ZnSnAs2 (101)/CdSnAs2 (101) heterostructure, coincidence cell 3 by r2SCAN+rVV10 with dielectric-dependent hybrid r2SCAN band edges (remark: not checked against measurements) -> valence offset (film less substrate) 0.02 eV, conduction offset (film less substrate) 0.46 eV
Ti4AsN2 (Cmcm) by r2SCAN -> quadrupole coupling size (N) 0.607 MHz, highest NQR line (N) 0.562 MHz
C4H4O6Pb (P212121) by r2SCAN+rVV10 -> hole mass (along b) 2.0 m_e, hole mass (along a) 3.5 m_e, hole mass (along c) 45 m_e
Ba2Ge2Se5 (Pnma) by r2SCAN+rVV10 -> field gradient Vzz (Ba) 2.73 ×10²¹ V/m², field gradient's asymmetry (Ba) 0.71, quadrupole coupling size (Ba) 15.6 MHz, highest NQR line (Ba) 8.41 MHz
SrMgAuGa (R3m) by PBEsol -> density of states within about 0.2 eV of the Fermi level 0.601 states/eV per atom, shear modulus (Hill average) 21.28 GPa, Young's modulus (Hill average) 53.70 GPa, elastic constant C11 114.8 GPa, elastic constant C12 38.47 GPa, elastic constant C13 17.25 GPa
Rb2PmSmTe4 (P2/m) by r2SCAN+rVV10 -> electron density of states mass 1.2 m_e, effective density of conduction states at 300 K 3.4e+19 per cm³, distance to the next conduction band 0.00 eV, hole mass 0.54 m_e, hole density of states mass 1.1 m_e, effective density of valence states at 300 K 2.7e+19 per cm³
melt-quenched amorphous 42.9Ta2O5-45.7ZrO2-11.4SiO2 (mol%) by r2SCAN+rVV10 (remark: a learned potential made the glass; this method failed its lab check; its conductivities tend to be low) -> Allen-Feldman thermal conductivity (100 K) 0.368 W/(m K), Allen-Feldman thermal conductivity (150 K) 0.502 W/(m K), Allen-Feldman thermal conductivity (200 K) 0.599 W/(m K), Allen-Feldman thermal conductivity (250 K) 0.670 W/(m K), Allen-Feldman thermal conductivity (400 K) 0.792 W/(m K), Allen-Feldman thermal conductivity (500 K) 0.832 W/(m K)
Ta9VO25 (I-4), tantalum vacancy defect (Va(Ta)), 8g (0.12, 0.68, 1.0) by HSE06 (remark: further charges may be stable) -> transition level above valence band (+2/-1) 1.31 eV, transition level below conduction band (+2/-1) 2.74 eV, transition level above valence band (-1/-5) 2.42 eV, transition level below conduction band (-1/-5) 1.63 eV
HgBeTe2 (I-42d), holes by HSE06 + spin-orbit coupling -> highest power factor over relaxation time (300 K) 5.6 ×10¹⁰ W/(m K² s), highest power factor over relaxation time (600 K) 16 ×10¹⁰ W/(m K² s), highest power factor over relaxation time (900 K) 31 ×10¹⁰ W/(m K² s)
KTlCdCl4 (P2_1/m) by r2SCAN+rVV10 -> energy above hull 75 meV/atom, cohesive energy 2.98 eV/atom, density 3.95 g/cm³, formation energy with spin-orbit coupling -1.543 eV/atom
NbTeSe (P3m1) by r2SCAN+rVV10 -> field gradient Vzz (Se) -1.63 ×10²¹ V/m², field gradient's asymmetry (Se) 0.00
AgAlSe2 (P3m1) by PBEsol -> lowest optical phonon at the zone centre (negative if imaginary) 52.77 cm⁻¹
Ni5Sn (R32), spin-paired calculation by HSE06 -> volume 11.9 Å³/atom
chalcopyrite BeSiN2, at T = 300 K by r2SCAN -> frequency below which heat is carried (50%) 218 cm-1, frequency below which heat is carried (90%) 475 cm-1
Ti2PtPdGe2 (Pm) by HSEsol -> computed widest gap near the Fermi level 1.186 eV, computed gap between filled and empty levels 1.186 eV
CaYPtCu (Amm2) by r2SCAN -> resistivity times mean free path along worst axis 20.9 ×10⁻¹⁶ Ω m²